Calculated properties

Zr3Rh2PtZn3 in P-62m, #189 | r2SCAN | DOS at EF with SOC: 0.70 per eV per atom | atomisation energy per atom including spin-orbit effects: 4.84 eV per atom
Hf5C4N in Immm | r2SCAN | DOS at EF with SOC: 0.14 per eV per atom | atomisation energy per atom including spin-orbit effects: 7.84 eV per atom
Mg2Ir2Si in C2/c, #15 | r2SCAN | DOS at EF with SOC: 0.16 per eV per atom | atomisation energy per atom including spin-orbit effects: 4.79 eV per atom
Y3AuN in Cmcm, #63 | r2SCAN | DOS at EF with SOC: 0.52 per eV per atom
CoPt5 in Cmmm, #65 | r2SCAN | DOS at EF with SOC: 1.14 per eV per atom | atomisation energy per atom including spin-orbit effects: 5.14 eV per atom
EuYPb6 in P4/mmm | r2SCAN | DOS at EF with SOC: 0.95 per eV per atom
Sc3PdSn3 in C2/m, #12 | r2SCAN | DOS at EF with SOC: 0.46 per eV per atom
Zr6MoIr5 in Cmmm, #65 | r2SCAN | DOS at EF with SOC: 0.56 per eV per atom
LaNiPdSnSb in P4/nmm | r2SCAN | DOS at EF with SOC: 0.42 per eV per atom
MnPd9Bi2 in P4/mmm, #123 | r2SCAN | DOS at EF with SOC: 0.26 per eV per atom
HfTi2N2 in Immm, #71 | r2SCAN | DOS at EF with SOC: 0.40 per eV per atom | atomisation energy per atom including spin-orbit effects: 6.65 eV per atom
CaIn6Sn in P4/mmm, #123 | r2SCAN | DOS at EF with SOC: 0.45 per eV per atom
Nb4WMo in Cmmm, #65 | r2SCAN | DOS at EF with SOC: 0.88 per eV per atom
Bi2NiRhO6 in P21/c, #14 | r²SCAN+U | DOS at EF with SOC: 0.27 per eV per atom
NiTa3S6 in P6322, #182 | r2SCAN | DOS at EF with SOC: 0.25 per eV per atom | atomisation energy per atom including spin-orbit effects: 5.62 eV per atom
RhPt in I41/amd, #141 | r2SCAN | DOS at EF with SOC: 1.49 per eV per atom | atomisation energy per atom including spin-orbit effects: 5.24 eV per atom
Mg6Ga5Bi in Cmmm | r2SCAN | DOS at EF with SOC: 0.36 per eV per atom
ScHf2Rh2 in Cmcm, #63 | r2SCAN | DOS at EF with SOC: 0.62 per eV per atom | atomisation energy per atom including spin-orbit effects: 6.07 eV per atom
HfTi5N5 in C2/m, #12 | r2SCAN | DOS at EF with SOC: 0.50 per eV per atom | atomisation energy per atom including spin-orbit effects: 6.64 eV per atom
YTaGe in I4/mmm, #139 | r2SCAN | DOS at EF with SOC: 0.53 per eV per atom
Ni4Au2Si7 in C2/m | r2SCAN | DOS at EF with SOC: 0.14 per eV per atom
Y4Sn2Ge in C2/m, #12 | r2SCAN | DOS at EF with SOC: 0.49 per eV per atom
CaAu2Zn in R-3m, #166 | r2SCAN | DOS at EF with SOC: 0.40 per eV per atom
SrPdSn in Pnma, #62 | r2SCAN | DOS at EF with SOC: 0.39 per eV per atom
Y3IrAg2In3 in P-62m | r2SCAN | DOS at EF with SOC: 0.70 per eV per atom
MnIr3Ga2 in Cmmm | r2SCAN | DOS at EF with SOC: 0.26 per eV per atom
PtCuAg in P3m1, #156 | r2SCAN | DOS at EF with SOC: 0.36 per eV per atom
Na2AmSe3 in C2/m, #12 | r²SCAN+rVV10 | DOS at EF with SOC: 0.41 per eV per atom
Nb4W4Mo3 in C2/m, #12 | r2SCAN | DOS at EF with SOC: 0.44 per eV per atom
Cr5CoIr6 in Immm, #71 | r2SCAN | DOS at EF with SOC: 0.79 per eV per atom | atomisation energy per atom including spin-orbit effects: 5.25 eV per atom
YPt2Ga3 in P6/mmm, #191 | r2SCAN | DOS at EF with SOC: 0.34 per eV per atom
TaVPt2 in Cmmm | r2SCAN | DOS at EF with SOC: 0.51 per eV per atom | atomisation energy per atom including spin-orbit effects: 6.27 eV per atom